First-principles data

Within r2SCAN, Na5CaTaP4 (space group Cc) is found to have an average atomic basin volume of sodium from Bader analysis of 10.6 Å^3, an average atomic basin volume of calcium from Bader analysis of 14.8 Å^3, an average atomic basin volume of tantalum from Bader analysis of 16.2 Å^3 and an average atomic basin volume of phosphorus from Bader analysis of 44.5 Å^3. Within r2SCAN+rVV10, Ba2SrSeO6 (space group Fm-3m) is found to have a B0 of 121 GPa. Pd2Pt2Sn (space group C2/m) was studied in r2SCAN (remark: metallic, and in good metals electrons carry most of the heat), where its B/G equals 5.38, its compressional wave velocity equals 4.08 km s⁻¹, its sound velocity vT (shear mode) equals 1.57 km s⁻¹, its average acoustic velocity equals 1.78 km s⁻¹, its Debye characteristic temperature equals 211 K and its theoretical minimum κL equals 0.63 W/(m K). Within r2SCAN+rVV10 with HSE06 band edges, the point defect V_Cl in RbCdCl3 (rubidium cadmium chloride) (space group Pnma) (Wyckoff position 4c at (0.33, 0.25, 0.5)) is found to have an E_ZPL (hole capture, initial charge -1) of 3.29 eV, a dFC (hole capture, initial charge state -1) of 1.32 eV, an average phonon energy for hole capture in charge state -1 of 18 meV, a lower limit of the Huang-Rhys parameter for hole capture at q = -1 of 71.8, a classical hole capture barrier (q = -1) of 0.73 eV and a peak emission energy Eem for hole capture at charge -1 (if radiative) of 1.97 eV. Within r2SCAN, Y4In2O9 (space group Cm) is found to have a max. Γ phonon freq. (computed cell) of 627.3 cm⁻¹. Ga3Ge (space group Fm-3m) was studied in r2SCAN, where its reflectance at 450 nm equals 93 %, its reflectance at 550 nm equals 93 %, its reflectance at 633 nm equals 92 % and its reflectance at 650 nm equals 92 %. Within PET-OMAD-S (machine-learned potential), YBiO2Se (space group Cmcm) (under biaxial strain of +1.2% in the (100) plane) is found to have a strain energy of 2.477 meV/atom and an average in-plane normal stress (+ tensile, − compressive) of 1.774 GPa. Cs3Mn3InAsF9 (space group P-42_1m) was studied in r2SCAN, where its B0 equals 65 GPa. PuBr2 (space group P-3m1) was studied in r2SCAN+rVV10, where its density of states at the Fermi energy equals 0.41 per eV per atom. Within r2SCAN+rVV10, Ba2Sr2Sb3 (space group C2/m) is found to have an energy above the convex hull of 66 meV/atom, a cohesion energy of 3.62 eV atom⁻¹, a calculated density of 4.77 g/cm3 and a formation energy with SOC of -1.227 eV atom⁻¹. VMnRuGe (space group F-43m) was studied in r2SCAN, where its formation energy per atom equals -0.29 eV atom⁻¹. Hf4PdZn (space group Cmmm) was studied in r2SCAN, where its elastic constant C11 equals 186 GPa, its elastic constant C12 equals 107 GPa, its elastic constant C13 equals 96.5 GPa, its elastic constant C22 equals 174 GPa, its elastic constant C23 equals 110 GPa and its elastic constant C33 equals 186 GPa.